First-principles data

Crystal; Symmetry; Theory; Result
MgLa3Mn; Pm-3m; PBEsol; density of states within about 0.2 eV of the Fermi level 1.172 states/eV per atom
NaGeNbO5; P2_1/c; r²SCAN; "electron mass (at 6° from c) 1.2 m_e; electron mass (along b) 1.4 m_e; electron mass (at 6° from the normal to the bc plane) 2.5 m_e"
AgHgNiF6; C2/c; r²SCAN+U; "electron mass (at 20° from [10−1]) 1.1 m_e; electron mass (at 8° from [101]) 8.2 m_e"
NiPa2O6; Pnnm; r²SCAN+U; electron effective mass 41.00 m_e
Tl2Ag2USe4; C2/m; HSE06; theoretical band gap 1.77 eV
URh5Zn2; I4/mmm; r²SCAN; "plasma frequency 2.38 eV; rms Fermi velocity 2.57 ×10⁵ m/s; resistivity times mean free path 24.6 ×10⁻¹⁶ Ω m²; lowest plasma frequency 1.55 eV; highest plasma frequency 2.70 eV; resistivity times mean free path along best axis 19.1 ×10⁻¹⁶ Ω m²"
Li3FeN2; Ibam; r²SCAN; theoretical least direct gap 1.81 eV
UH8C14O6; C2/m; r²SCAN+rVV10; "energy above hull 191 meV/atom; cohesive energy 5.80 eV/atom; density 2.63 g/cm³; formation energy with spin-orbit coupling -0.638 eV/atom"